{"compound": "interface of Al0.875Ga0.125As0.9375P0.0625 with Si1−xGex (x = 0.96875) grown on Ge(110)", "method": "HSE06 with spin–orbit coupling", "band offset VBM(first layer) − VBM(second layer) [eV]": -1.191, "calculated band gap of the first layer [eV]": 1.982, "calculated band gap of the second layer [eV]": 0.724}
{"compound": "LaMnBiO", "space_group": "P4/nmm", "method": "hybrid DFT (HSE06)", "cell volume per atom [Å³ per atom]": 22.8}
{"compound": "(111)-oriented double perovskite Ba2CaOsO6 surface", "system": "Ba termination above 3 O and, on the other side, Ca termination above Ba", "method": "DFT (r2SCAN)", "averaged surface energy E_surf [J/m²]": 1.19, "directionally averaged mean tensile surface stress f [N/m]": 1.2}
{"compound": "amorphous 77In2O3·23GeO2", "method": "r²SCAN+rVV10", "remark": "a learned potential made the glass", "Born effective charge averaged over Ge atoms [e]": 3.44, "Born effective charge averaged over In atoms [e]": 3.26, "Born effective charge averaged over O atoms [e]": -2.10}
{"compound": "YWN3", "space_group": "Ama2", "method": "DFT (r2SCAN)", "remark": "signs depend on the cell's orientation", "piezoelectric stress coefficient e15 [C m⁻²]": -0.74, "piezoelectric stress coefficient e24 [C m⁻²]": 0.32, "piezoelectric stress coefficient e31 [C m⁻²]": -0.81, "piezoelectric stress coefficient e32 [C m⁻²]": 0.12, "piezoelectric stress coefficient e33 [C m⁻²]": -0.33}
{"compound": "Pb2SiO4", "space_group": "P-1", "method": "DFT (r2SCAN)", "electron effective mass me* at 8° to [1−10] [m₀]": 0.52, "electron effective mass me* at 17° to [111] [m₀]": 0.61, "electron effective mass in a direction tilted 19 degrees from the perpendicular to the ab plane [m₀]": 1.7}
{"compound": "WRuAg2", "space_group": "I-4m2", "method": "PET-OMat-S (machine-learned potential)", "remark": "doubtful: the cell is unstable against strain in DFT", "elastic tensor component C11 [GPa]": 88.22, "elastic tensor component C12 [GPa]": 302.3, "elastic tensor component C13 [GPa]": 142.5, "elastic tensor component C33 [GPa]": 271.5, "elastic tensor component C44 [GPa]": 63.48}
{"compound": "cubic SrSnO3", "space_group": "Pm-3m", "method": "DFT (r2SCAN)", "elastic shear modulus [GPa]": 102, "modulus of elasticity in tension [GPa]": 254, "Poisson coefficient": 0.25, "volumetric mass density [g cm⁻³]": 6.31, "hydrostatic bulk modulus [GPa]": 167, "universal elastic anisotropy (AU)": 0.07, "observed": "SrSnO3 (orthorhombic, Pnma): density = 6.56 g/cm³ (powder, X-ray density)"}
{"compound": "LaPtCuGa2", "space_group": "P4/nmm", "method": "DFT (r2SCAN)", "enthalpy of formation [eV atom⁻¹]": -0.80}
{"compound": "monoclinic HfO2", "space_group": "P21/c", "system": "Ca on Hf's site next to Sr on Hf's site", "method": "hybrid DFT (HSE06)", "remark": "the host may rearrange around Ca_Hf–Sr_Hf(-2)", "net spin magnetic moment ms at defect charge -2 [μ_B]": 0}
{"compound": "CaLa3In2", "space_group": "Pmma", "method": "DFT (r2SCAN)", "μ0M [T]": 0.058, "spin polarisation at the Fermi level [%]": 48}
{"compound": "Pm-3m NiAl(110) on Fm-3m YN(100)", "method": "r²SCAN+rVV10 with HSE06 band edges", "remark": "this method failed a lab check: a barrier's change between two metals on one substrate", "Schottky barrier to the conduction band [eV]": -0.15, "Schottky barrier to the valence band [eV]": 1.22}